Computed values

* CaO, at 600 K: DFT (r2SCAN) frequency below which heat is carried (50%) 156 cm-1, frequency below which heat is carried (90%) 286 cm-1
* chalcopyrite AlInAs2, at 600 K: r2SCAN+rVV10 frequency below which heat is carried (50%) 37 cm-1, frequency below which heat is carried (90%) 99 cm-1
* Cr2SeS3 [P3m1], at 300 K: r2SCAN+rVV10 frequency below which heat is carried (50%) 90 cm-1, frequency below which heat is carried (90%) 168 cm-1
* L12 Mn3Ge [Pm-3m], at 600 K: DFT (r2SCAN) frequency below which heat is carried (50%) 143 cm-1, frequency below which heat is carried (90%) 215 cm-1
* RhAsSe [P213], at 600 K: DFT (r2SCAN) frequency below which heat is carried (50%) 93 cm-1, frequency below which heat is carried (90%) 178 cm-1
* Sr2ScAlS5 [Cmc21], at 600 K: DFT (r2SCAN) frequency below which heat is carried (50%) 51 cm-1, frequency below which heat is carried (90%) 195 cm-1
* HfAg3NaSe4 [P-43m], at 300 K: r2SCAN+rVV10 frequency below which heat is carried (50%) 18 cm-1, frequency below which heat is carried (90%) 75 cm-1
* YRbTe2 [P63/mmc], at 300 K: r2SCAN+rVV10 frequency below which heat is carried (50%) 49 cm-1, frequency below which heat is carried (90%) 98 cm-1
* Ni2MgO3 [Immm], at 600 K: r2SCAN+U frequency below which heat is carried (50%) 85 cm-1, frequency below which heat is carried (90%) 272 cm-1
* GaPt2Ti2Sb [I-42d], at 300 K: DFT (r2SCAN) frequency below which heat is carried (50%) 48 cm-1, frequency below which heat is carried (90%) 104 cm-1
* Gd2Si2O7 [P21/c], at 300 K: DFT (r2SCAN) frequency below which heat is carried (50%) 53 cm-1, frequency below which heat is carried (90%) 150 cm-1
* Lu2O2S [P-3m1], at 600 K: DFT (r2SCAN) frequency below which heat is carried (50%) 69 cm-1, frequency below which heat is carried (90%) 155 cm-1
* MgBeS2 [I-42d], at 300 K: DFT (r2SCAN) frequency below which heat is carried (50%) 86 cm-1, frequency below which heat is carried (90%) 223 cm-1
* HfHo2S5 [Pnma], at 600 K: DFT (r2SCAN) frequency below which heat is carried (50%) 41 cm-1, frequency below which heat is carried (90%) 109 cm-1